Calculated properties

ordered Ba0.5Sr0.5Li2 (Immm) by MACE-MPA-0 (machine-learned potential) → ΔEf 0.06 eV per atom
Gd24Ga7BO48 (Cm) by r2SCAN → modulus of rigidity (G) 61 GPa, Young modulus 160 GPa
EuAcMg2 (P4/mmm) by r2SCAN → N(EF) 0.71 per eV per atom
(0001) Mo(N3)2 surface (P-3m1) by PBEsol → surface formation energy 0.00 J/m²
silicon (P2221), substitutional B impurity (B_Si) (site 7 of 7), 1 out of 36 by PET-MAD-S 1.6 (machine-learned potential) → substitution energy E_sub 0.64 eV
Ba3GaPu2O9 (P3) by r2SCAN+U → electric field gradient Vzz at Ga 0.78 ×10²¹ V/m², asymmetry parameter η of the Ga EFG tensor 0.00, Ga quadrupolar coupling constant CQ (absolute value) 3.21 MHz, highest-frequency Ga NQR line 1.61 MHz
barium nickel fluoride (Cmc21) by PBE → calculated smallest valence-to-conduction band separation at the same k-point 1.64 eV
ordered Ga0.5Al1.5O3 (R-3), conduction electrons by HSE06 + SOC → Seebeck coefficient α for a doping density of 1e+18/cm³ at 300 K -369 uV/K, Seebeck coefficient α for a doping density of 1e+19/cm³ at 300 K -182 uV/K, Seebeck coefficient α for a doping density of 1e+20/cm³ at 300 K -53 uV/K
Al2SiTe6 (C2/c) by r2SCAN+rVV10 → aluminum 3p occupation number per atom 1.8, silicon 3p occupation number per atom 2.5, tellurium 5s occupation number per atom 1.8, mean energy of the filled tellurium 5s states measured from the valence band edge -10.74 eV, tellurium 5p occupation number per atom 4.2, mean energy of the filled tellurium 5p states measured from the valence band edge -2.34 eV
ordered W0.5Mo0.5O3 (R3m), conduction electrons by r2SCAN + SOC → largest ratio of power factor to scattering time at 300 K 10 ×10¹⁰ W/(m K² s), largest ratio of power factor to scattering time at 600 K 37 ×10¹⁰ W/(m K² s), largest ratio of power factor to scattering time at 900 K 64 ×10¹⁰ W/(m K² s)
BaPdTe (I41md), conduction electrons by HSE06 + SOC → largest ratio of power factor to scattering time at 300 K 28 ×10¹⁰ W/(m K² s), largest ratio of power factor to scattering time at 600 K 63 ×10¹⁰ W/(m K² s), largest ratio of power factor to scattering time at 900 K 85 ×10¹⁰ W/(m K² s)
Ba7SnBi2O2 (I4/mmm) by r2SCAN+rVV10 → mean Ba Bader volume 29.3 Å^3, mean Sn Bader volume 56.0 Å^3, mean Bi Bader volume 62.0 Å^3, mean O Bader volume 16.7 Å^3
Sr2Zn2SnSi (P-6m2), 119Sn Mössbauer spectrum by r2SCAN → isomeric shift of Sn referred to CaSnO3 or SnO2 1.74 mm/s, Sn Mössbauer ΔEQ -0.02 mm/s
Ca2Pt2Zn3Ga (Cm) by r2SCAN (remark: metallic, and in good metals electrons carry most of the heat) → ratio of bulk modulus to shear modulus 2.22, longitudinal speed of sound 3.29 km/s, transverse elastic wave velocity vt 1.75 km/s, average speed of sound 1.95 km/s, ΘD 217 K, κL,min 0.53 W/(m·K)
FeGeF6 (P-1) by r2SCAN+U → elastic tensor component C44 48.0 GPa, elastic tensor component C55 25.9 GPa, elastic tensor component C66 14.1 GPa, elastic tensor component C14 -24.1 GPa, elastic tensor component C15 8.9 GPa, elastic tensor component C16 3.0 GPa
hexagonal Li2O2 (P63/mmc), electrons by r2SCAN + SOC → Seebeck coefficient α for a doping density of 1e+18/cm³ at 600 K -628 uV/K, Seebeck coefficient α for a doping density of 1e+19/cm³ at 600 K -431 uV/K, Seebeck coefficient α for a doping density of 1e+20/cm³ at 600 K -239 uV/K, Seebeck coefficient α for a doping density of 1e+21/cm³ at 600 K -88 uV/K
Ba2MgIn3 (Cm), under 1.5 GPa pressure by MACE-MPA-0 (machine-learned potential) → lowest zone-centre optic mode frequency (negative when imaginary) 57.13 cm-1
HfSiS (P4/nmm) by r2SCAN → vibrational free energy F_vib at T = 50 K 45 meV per atom, vibrational free energy F_vib at T = 100 K 44 meV per atom, vibrational free energy F_vib at T = 200 K 32 meV per atom, vibrational free energy F_vib at T = 298 K 10 meV per atom, vibrational free energy F_vib at T = 600 K -95 meV per atom, vibrational free energy F_vib at T = 1000 K -293 meV per atom
alpha-Sm2S3 (Pnma) by r2SCAN → hole effective mass along the a axis 0.67 m0, hole effective mass along c 0.83 m0, b-axis hole effective mass 1.2 m0
CsTlThBr6 (P-31c) by r2SCAN+rVV10 → average QTAIM charge of Cs 0.87 e, average QTAIM charge of Tl 0.74 e, average QTAIM charge of Th 2.45 e, average QTAIM charge of Br -0.68 e
BiScS3 (P21/m), Sm on Bi's site, in the growth that favours it most by r2SCAN+rVV10 with HSE06 band edges → defect formation enthalpy with the Fermi energy at midgap 0.31 eV
germanium-III by r2SCAN+rVV10 → average electron effective mass 0.10 m0; vs measured: Ge (Fd-3m): electron mass 0.082 m_e (light electrons (smaller of two masses))
Na2OsO5(O2) (P21) by r2SCAN shifted to the HSE06 gap → refractive index extrapolated to infinite wavelength 1.84, optical permittivity ε_opt 3.39, refractive index at a wavelength of 589 nm 1.93, birefringence Δn at long wavelengths 0.297, optical anisotropy Δn (589 nm) 0.367, Abbe number 11
CsNiPuS3 (Cmcm) by r2SCAN+rVV10 → Ni quadrupolar coupling constant CQ (absolute value) 43.1 MHz, highest-frequency Ni NQR line 21.9 MHz